{"formula": "UPO4Cl", "sg": "Cmcm", "xc": "SevenNet-l3i5 (machine-learned potential)", "remark": "without LO-TO splitting", "top optical phonon [cm⁻¹]": 1002}
{"formula": "monoclinic strontium copper germanide Sr2CuGe2", "sg": "C2/m", "xc": "DFT-r2SCAN", "electrons per atom (filled shells, Cu 3d)": 9.8, "band centre from the Fermi level (filled shells, Cu 3d) [eV]": -2.89, "electrons per atom (filled shells, Ge 4s)": 1.6, "band centre from the Fermi level (filled shells, Ge 4s) [eV]": -8.10, "electrons per atom (filled shells, Ge 4p)": 3.7, "band centre from the Fermi level (filled shells, Ge 4p) [eV]": -1.86}